With PET-MAD-S 1.6 (machine-learned potential), we obtain for SrMg2Sb2 in P-3m1 a volume of the unit cell of 151.4 Å³ and a number of atoms in the cell of 5.
Calculations on monazite-type CrO4Pb with GGA-PBEsol yield a volume of the unit cell of 346.5 Å³ and a number of formula units Z of 4.